compound  space group  method  result
Ba3SnP3  #62  r2SCAN+rVV10  energy above hull 38 meV/atom; cohesive energy 4.05 eV/atom; states at Fermi level 0.07 per eV per atom; unenhanced Sommerfeld coefficient 1.19 mJ/(mol K²); density 4.71 g/cm³; formation energy with spin-orbit coupling -1.078 eV/atom
Ca3Mg2Cu2P4  #164  r2SCAN  vibrational entropy (50 K) 18 J/(mol K); vibrational entropy (100 K) 81 J/(mol K); vibrational entropy (200 K) 210 J/(mol K); vibrational entropy (298 K) 305 J/(mol K); vibrational entropy (600 K) 486 J/(mol K); vibrational entropy (1000 K) 625 J/(mol K)
FeCoSi2  #4  PBEsol, quasi-harmonic to first order, at constant pressure, with the electrons' part, if any  heat capacity at constant pressure at 300 K by PBEsol 86.8 J/(mol K)
MgTi3Co4  R-3m  r2SCAN  energy above hull 9 meV/atom; cohesive energy 4.63 eV/atom; states at Fermi level 0.33 per eV per atom; unenhanced Sommerfeld coefficient 6.24 mJ/(mol K²); density 6.34 g/cm³